Calculations on CaMgNH (space group Pmmn) with r2SCAN yield a cell volume V of 111.6 Å³, a number of atoms in the cell of 8 and a volume per atom of 13.95 Å³.

Calculations on BaGeSe3 (space group Cmce) with r2SCAN+rVV10 yield a cell volume V of 1156 Å³, a number of atoms in the cell of 40 and a volume per atom of 28.89 Å³.